First-principles data

1. ABW-type RbAlSiO4, holes: r2SCAN + SOC maximum PF/τ at 300 K 10 ×10¹⁰ W/(m K² s), maximum PF/τ at 600 K 16 ×10¹⁰ W/(m K² s), maximum PF/τ at 900 K 18 ×10¹⁰ W/(m K² s)
2. 2H-SiC, electrons: HSE06 + SOC peak τ-scaled power factor σS²/τ at 900 K under the constraint abs(S) ≥ 100 μV K⁻¹ 28 ×10¹⁰ W/(m K² s)
3. CaPdBN (P4/nmm), holes: HSE06 + SOC maximum PF/τ at 300 K 28 ×10¹⁰ W/(m K² s), maximum PF/τ at 600 K 62 ×10¹⁰ W/(m K² s), maximum PF/τ at 900 K 94 ×10¹⁰ W/(m K² s)
4. tetragonal Al2GeS (I-42d), electrons: r2SCAN + SOC maximum PF/τ at 300 K 5.3 ×10¹⁰ W/(m K² s), maximum PF/τ at 600 K 18 ×10¹⁰ W/(m K² s), maximum PF/τ at 900 K 35 ×10¹⁰ W/(m K² s)
5. 1T-PtS2 (P-3m1), electrons: HSE06 + SOC maximum PF/τ at 300 K 51 ×10¹⁰ W/(m K² s), maximum PF/τ at 600 K 130 ×10¹⁰ W/(m K² s), maximum PF/τ at 900 K 190 ×10¹⁰ W/(m K² s)
6. rhombohedral KPF6 (R-3), electrons: r2SCAN + SOC maximum PF/τ at 300 K 3.3 ×10¹⁰ W/(m K² s), maximum PF/τ at 600 K 9.1 ×10¹⁰ W/(m K² s), maximum PF/τ at 900 K 16 ×10¹⁰ W/(m K² s)
7. monoclinic MgCdSe2 (Cm), holes: HSE06 + SOC maximum PF/τ at 300 K 7.0 ×10¹⁰ W/(m K² s), maximum PF/τ at 600 K 19 ×10¹⁰ W/(m K² s), maximum PF/τ at 900 K 32 ×10¹⁰ W/(m K² s)
8. chalcopyrite CdGeP2, electrons: HSE06 + SOC maximum PF/τ at 300 K 22 ×10¹⁰ W/(m K² s), maximum PF/τ at 600 K 65 ×10¹⁰ W/(m K² s), maximum PF/τ at 900 K 100 ×10¹⁰ W/(m K² s)
9. tetragonal La2ZnTi2O8 (P-4m2), electrons: HSE06 + SOC maximum PF/τ at 300 K 9.2 ×10¹⁰ W/(m K² s), maximum PF/τ at 600 K 18 ×10¹⁰ W/(m K² s), maximum PF/τ at 900 K 26 ×10¹⁰ W/(m K² s)
10. tetragonal CsNaTe (P4/nmm), electrons: r2SCAN + SOC peak τ-scaled power factor σS²/τ at 300 K under the constraint abs(S) ≥ 100 μV K⁻¹ 2.2 ×10¹⁰ W/(m K² s), peak τ-scaled power factor σS²/τ at 600 K under the constraint abs(S) ≥ 100 μV K⁻¹ 13 ×10¹⁰ W/(m K² s)
11. monoclinic Sr2ZnTeO6 (C2/m), electrons: HSE06 + SOC maximum PF/τ at 300 K 2.4 ×10¹⁰ W/(m K² s), maximum PF/τ at 600 K 6.8 ×10¹⁰ W/(m K² s), maximum PF/τ at 900 K 12 ×10¹⁰ W/(m K² s)
12. Cu3Au-type TiPt3, electrons: r2SCAN + SOC (remark: The undoped crystal's own electrons and holes change the coefficient by 10 μV/K or more up to 10²¹ per cm³ at 300 K, up to 10²¹ at 600 K and up to 10²¹ at 900 K, and the second set's often at heavier doping and lower temperature too. Those values hang on the overlap, and on giving electrons and holes the same relaxation time. HSE06 gives these bands no gap) maximum PF/τ at 300 K 4.7 ×10¹⁰ W/(m K² s), maximum PF/τ at 600 K 13 ×10¹⁰ W/(m K² s), maximum PF/τ at 900 K 14 ×10¹⁰ W/(m K² s)
13. monoclinic Zr2TeS3 (C2/m), holes: HSE06 + SOC maximum PF/τ at 300 K 9.1 ×10¹⁰ W/(m K² s), maximum PF/τ at 600 K 19 ×10¹⁰ W/(m K² s), maximum PF/τ at 900 K 26 ×10¹⁰ W/(m K² s)
14. monoclinic RbAuBr3 (C2/m), holes: HSE06 + SOC maximum PF/τ at 300 K 14 ×10¹⁰ W/(m K² s), maximum PF/τ at 600 K 37 ×10¹⁰ W/(m K² s), maximum PF/τ at 900 K 54 ×10¹⁰ W/(m K² s)
15. Pr2O2S (P-3m1), holes: r2SCAN + SOC maximum PF/τ at 300 K 9.7 ×10¹⁰ W/(m K² s), maximum PF/τ at 600 K 25 ×10¹⁰ W/(m K² s), maximum PF/τ at 900 K 40 ×10¹⁰ W/(m K² s)
16. thoreaulite (SnTa2O6), holes: r2SCAN + SOC maximum PF/τ at 300 K 7.6 ×10¹⁰ W/(m K² s), maximum PF/τ at 600 K 15 ×10¹⁰ W/(m K² s), maximum PF/τ at 900 K 20 ×10¹⁰ W/(m K² s)